Crystal	Space group	Theory	Remark	Alloy formation enthalpy from the P4/nmm parent compounds SnO and GeO [meV atom⁻¹]
ordered Sn₀.₅Ge₀.₅O	P4mm, tetragonal	LDA	doubtful: the cell and its end members may not have kept one structure	12.14